First-principles data

HSE06 gives S on F's site in Li2GeF6 in P42/mnm (site 8j at 0.31 0.31 0.35) (remark: further charges may be stable) an ε(3+/2+) − Ev of 2.30 eV, an Ec − ε(3+/2+) of 6.51 eV, an ε(2+/1+) − Ev of 3.08 eV, an Ec − ε(2+/1+) of 5.73 eV, an ε(1+/0) − Ev of 3.57 eV and a donor ionization energy (1+/0) of 5.25 eV. DD-RSH-CAM gives a Te dopant on a Sb site in příbramite (copper antimony diselenide) (remark: further charges may be stable) an ε(1+/1-) − Ev of 0.65 eV and an Ec − ε(1+/1-) of 0.66 eV. HSE06 gives an Al dopant on a Zr site neighboring H in an interstitial position in monoclinic zirconium oxide in P21/c an ε(1+/0) − Ev of 0.52 eV, a donor ionization energy (1+/0) of 4.68 eV, an ε(0/2-) − Ev of 4.35 eV and an Ec − ε(0/2-) of 0.86 eV. DD-RSH-CAM gives an O vacancy in orthorhombic SrSnO3 (strontium tin oxide) in Imma (Wyckoff position 8g (0.25, 0.04, 0.25)) (remark: further charges may be stable; The perfect crystal gains by a distortion that a defect or a carrier set off in another calculation, so it is probably unstable at 0 K, and these numbers are for the undistorted form) an ε(2+/1+) − Ev of 3.71 eV, an Ec − ε(2+/1+) of 1.11 eV, an ε(1+/0) − Ev of 3.75 eV and a donor ionization energy (1+/0) of 1.06 eV. r2SCAN with HSE06 band edges predicts that a S vacancy in tetragonal InCuSiS4 in I-4 has an ε(2+/0) − Ev of 0.58 eV, an Ec − ε(2+/0) of 2.13 eV, an acceptor ionization energy (0/1-) of 2.48 eV and an Ec − ε(0/1-) of 0.24 eV. DD-RSH-CAM predicts that a Si dopant on a N site in anosovite-type tritantalum pentanitride (frac. coords [0, 0.31, 0.07], Wyckoff symbol 8f) (remark: further charges may be stable) has an ε(3+/1+) − Ev of 2.10 eV, an Ec − ε(3+/1+) of 0.25 eV, an ε(1+/1-) − Ev of 2.15 eV and an Ec − ε(1+/1-) of 0.20 eV. HSE06 predicts that a Nd dopant on a Ba site in orthorhombic Ba2Ge in Pnma (multiplicity 4, Wyckoff letter c, fractional position 0.15, 0.25, 0.58) (remark: further charges may be stable; 4f levels left out) has an ε(1+/0) − Ev of 0.31 eV and a donor ionization energy (1+/0) of 0.00 eV. HSE06 predicts that a Zn dopant on an Al site neighboring a Zn dopant on an Al site in AlN (aluminium nitride) has an ε(1+/0) − Ev of 0.29 eV, a donor ionization energy (1+/0) of 5.31 eV, an acceptor ionization energy (0/1-) of 0.73 eV, an Ec − ε(0/1-) of 4.87 eV, an ε(1-/2-) − Ev of 1.81 eV and an Ec − ε(1-/2-) of 3.79 eV. r2SCAN with HSE06 band edges predicts that an O vacancy in monoclinic AlScLa2O6 in P21/c (on the 4e position, fractional coordinates 0.19, 0.01, 0.26) has an ε(1-/2-) − Ev of 5.87 eV. r2SCAN with HSE06 band edges predicts that a F dopant on an O site in pabstite (SnBaSi3O9) (12l site at (0.09, 0.41, 0.11)) has an ε(1+/1-) − Ev of 4.56 eV and an Ec − ε(1+/1-) of 1.24 eV. r2SCAN with HSE06 band edges gives a Cl dopant on an O site in monoclinic Li3NbO4 (trilithium niobate) in P2/c (Wyckoff position 4g (0.26, 0.14, 0.02)) (remark: further charges may be stable) an ε(1+/0) − Ev of 4.04 eV and a donor ionization energy (1+/0) of 1.43 eV. r²SCAN gives an Al dopant on a Zn site neighboring a Cl dopant on a Te site in ZnTe (zinc telluride) (remark: the host may rearrange around Al_Zn–Cl_Te(0); Al_Zn–Cl_Te(-2) can rearrange into a lower defect; the host may rearrange around Al_Zn–Cl_Te(-2); Al_Zn–Cl_Te can rearrange into a lower defect) an ε(0/2-) − Ev of 1.78 eV.